Calculated properties

Al1 Ba3 Cl1 S4 in Pnma / r2SCAN+rVV10 and r2SCAN / effective LO phonon energy ħω_LO 28 meV
anatase TiO2 in I41/amd / DFT (r2SCAN) / effective LO phonon energy ħω_LO 97 meV
O4 Rh1 Sb1 in I41md / DFT (r2SCAN) / effective LO phonon energy ħω_LO 54 meV
Ca1 Hf2 O8 Te1 in Cmmm / DFT (r2SCAN) / effective LO phonon energy ħω_LO 72 meV
CrVO4-type indium(III) phosphate in Cmcm / DFT (r2SCAN) / effective LO phonon energy ħω_LO 60 meV
PrEr3S6 in P21/m / DFT (r2SCAN) / effective LO phonon energy ħω_LO 37 meV
Mo1 O6 Y2 in P42/mnm / DFT (r2SCAN) / effective LO phonon energy ħω_LO 76 meV
Bi4 Ni4 Ti3 in I-42m / DFT (r2SCAN) / effective LO phonon energy ħω_LO 31 meV
F1 La1 Te1 in P63/mmc / DFT (r2SCAN) / effective LO phonon energy ħω_LO 27 meV
Cs1 F5 Pd1 Rb2 in P4/mbm / DFT (r2SCAN) / effective LO phonon energy ħω_LO 21 meV
GaAlP2 in R3m / DFT (r2SCAN) / effective LO phonon energy ħω_LO 54 meV
MgCdTe2 in I-42d / r2SCAN+rVV10 and r2SCAN / effective LO phonon energy ħω_LO 25 meV
Ca1 Se2 Sr1 in R-3m / r2SCAN+rVV10 and r2SCAN / effective LO phonon energy ħω_LO 29 meV
Ca2 O8 Pt3 in R-3m / DFT (r2SCAN) / effective LO phonon energy ħω_LO 62 meV
Cd2 Hg1 S3 in Cc / r2SCAN+rVV10 and r2SCAN / effective LO phonon energy ħω_LO 28 meV
cadmium orthosilicate in Fddd / DFT (r2SCAN) / effective LO phonon energy ħω_LO 53 meV